r2SCAN+SOC run on MgZrN2 in Pnma, holes finished: Seebeck coefficient at 900 K and a carrier concentration of 1e+18 cm⁻³ = 608 uV/K, Seebeck coefficient at 900 K and a carrier concentration of 1e+19 cm⁻³ = 410 uV/K, Seebeck coefficient at 900 K and a carrier concentration of 1e+20 cm⁻³ = 223 uV/K, Seebeck coefficient at 900 K and a carrier concentration of 1e+21 cm⁻³ = 98 uV/K
r2SCAN+rVV10 run on (10-11)-oriented Ba3V2Se8 surface in R-3m, terminated by half a layer of Ba over BaSe finished: azimuthally averaged tensile surface stress = 0.2 N/m
DFT-LDA run on Ti2ZrMoTe8 in P2/m (remark: doubtful: it includes the strain energy of another functional's geometry) finished: heat of formation = -0.54 eV atom⁻¹
r2SCAN meta-GGA run on Li2NpCl6 in P42/mnm finished: volume = 24.3 A^3/atom
GW (G0W0 from HSE06) run on CdBr2Cl3 in P-1, start: HSE06 finished: computed bandgap energy = 4.44 eV
r2SCAN+rVV10 run on C13H10CrO5 in P-1 finished: mean Bader charge on chromium atoms = 1.19 e, mean Bader charge on hydrogen atoms = 0.14 e, mean Bader charge on carbon atoms = 0.27 e, mean Bader charge on oxygen atoms = -1.23 e
r2SCAN+U run on Ca2BiCrO6 in P2_1/m finished: energy above the convex hull = 117 meV atom⁻¹, theoretical density = 5.93 g/cc, SOC-corrected formation energy = -2.276 eV atom⁻¹
r2SCAN meta-GGA run on TaWAl6 in P4/mmm finished: bulk modulus = 150 GPa